Calculated properties

With self-consistent phonons (a learned potential corrected by r2SCAN, on DFT's structure as the potential relaxed it when warm), we obtain for Ca3SbP (Pnma) (temperature: 300) a vibrational entropy at 300 K from SCPH with an r2SCAN-corrected machine-learning potential of 179.5 J/(mol K) and a lowest temperature of dynamical stability from SCPH with an r2SCAN-corrected MLIP of 0.0 K.